Simulation summary

With PBEsol, we obtain for rock-salt HfN (space group Fm-3m) a cell volume (8 atoms) of 91.56 Å³.
With r²SCAN, we obtain for Nb2PdSn (space group P2_1/m) a unit cell volume of 145.8 Å³ and a number of formula units Z of 2.
Calculations on SSe5Zr3 (space group P3m1) with rVV10 yield a unit-cell volume of 230.1 Å³ and a number of atoms in the cell of 9.
Calculations on BaO2Sr (space group P4/mmm) with PET-OMAD-S (machine-learned potential) yield a volume of the unit cell of 76.11 Å³ and a number of formula units Z of 1.
Calculations on Cl2GaH2P (space group Imm2) with r2SCAN+D4 yield a unit cell volume of 237.8 Å³ and a number of atoms in the cell of 12.
Calculations on Li3Mn3VS8 (space group R-3m) with r²SCAN yield a volume of the unit cell (hexagonal axes, Z = 3) of 766.8 Å³.
Calculations on carbon (space group R-3m) with vdW-DF2 yield a volume of the unit cell (hexagonal axes) of 110.9 Å³ and a number of atoms in the cell of 12.
With r2SCAN+rVV10, we obtain for Pb4PdRh (space group I422) a unit-cell volume (Z = 2) of 268.9 Å³ and a volume per atom of 22.41 Å³.
With PET-OMat-S (machine-learned potential), we obtain for Hg2MgTe4Zn (space group R3m) a unit cell volume (hexagonal axes, 24 atoms) of 825.8 Å³.
With PBE+D3, we obtain for CdCl2-type cobalt dichloride (space group R-3m) (remark: D3 may have made this false) a conventional cell volume (hexagonal axes) of 182.4 Å³ and a number of formula units Z of 3.
Calculations on Cl2I2PbTl2 (space group I4/mmm) with r2SCAN+rVV10 yield a unit cell volume of 534.4 Å³ and a number of atoms in the cell of 14.
With optB88-vdW, we obtain for ZrTiN2I2 (space group Pmm2) a conventional cell volume of 137.8 Å³ and a number of atoms in the cell of 6.
With PBEsol, we obtain for In3Al2Ga2P2As5 (space group Cm) a volume of the unit cell of 677.0 Å³ and a number of formula units Z of 2.
Calculations on C3Ti2W2 (space group C2/m) with MACE-MPA-0 (machine-learned potential) yield a volume of the unit cell of 159.8 Å³ and a number of formula units Z of 2.
Calculations on I6LiRb2Sc (space group Fm-3m) with r2SCAN+rVV10 yield a unit cell volume (Z = 4) of 1548 Å³.
With r²SCAN, we obtain for O3TiV (space group R-3) a cell volume V (hexagonal axes, 30 atoms) of 308.4 Å³.